Simulation summary

Crystal; Method; Remark; Result
4H-SiC:Be ([Be] = 10^17.4 cm⁻³, growth temperature 1625 °C, anion share 1); our DFT code (r²SCAN); -; "log10 of the compensating charge per cm³ 14.57; supersaturation -0.0438 eV"
AlN:Mg (N_Mg = 10^19 cm⁻³, T_growth = 1400 °C, anion share = 1); our DFT code (r²SCAN); an upper limit; log10 of the compensating charge per cm³ 12
sodium-doped SnSe containing 30 mol% SnS, with a dopant concentration of 10^18.3 cm⁻³, grown at 300 °C and anion share 1; our DFT code (r²SCAN); an upper limit; log10 of the compensating charge per cm³ 12
GaP, doped with 10^16.9 cm⁻³ Mg, grown at 800 °C with anion share 0.5; HSE (33% exact exchange) defect energies in mass action; an upper limit; log10 of the compensating charge per cm³ 12
ZnTe:P (N_P = 10^17.9 cm⁻³, T_growth = 475 °C, anion share = 0.45); our DFT code (r²SCAN); an upper limit; log10 of the compensating charge per cm³ 12
WS2:Ta (N_Ta = 10^18.4 cm⁻³, T_growth = 650 °C, anion share = 0.3); VASP (PBEsol); an upper limit; log10 of the compensating charge per cm³ 12
niobium-doped WS2 containing 20 mol% MoS2, with a dopant concentration of 10^20.6 cm⁻³, grown at 700 °C and anion share 0.8; our DFT code (r²SCAN); an upper limit; log10 of the compensating charge per cm³ 12
GaSb doped to 10^18.83 cm⁻³ with zinc, grown at 400 °C in 10^−1 bar of hydrogen with the anion chemical potential a fraction 0.6 of the way from the anion-poor to the anion-rich limit, and subsequently annealed at 400 °C; VASP (PBEsol); an upper limit; log10 of the compensating charge per cm³ 12
4H polytype of SiC containing 10^17.2 Al dopant atoms/cm³ after 1300 °C growth in a 10^−1 bar hydrogen ambient with anion share 1 followed by annealing at 1200 °C; VASP (PBEsol with hybrid band edges); "hydrogen from H2 or its compound with the anion, whichever gives it the lower chemical potential; an upper limit"; log10 of the compensating charge per cm³ 12
GaP doped to 10^15.4 cm⁻³ with beryllium, grown at 700 °C in 10^−2 bar of hydrogen with the anion chemical potential a fraction 0.2 of the way from the anion-poor to the anion-rich limit, and subsequently annealed at 500 °C; VASP (PBEsol with hybrid band edges); an upper limit; log10 of the compensating charge per cm³ 12
SnS:Li (N_Li = 10^18.75 cm⁻³, T_growth = 400 °C, anion share = 0.8); our DFT code (r²SCAN); an upper limit; log10 of the compensating charge per cm³ 12
MoSe2:Nb (N_Nb = 10^20.7 cm⁻³, T_growth = 900 °C, anion share = 0.65); VASP (PBEsol); an upper limit; log10 of the compensating charge per cm³ 12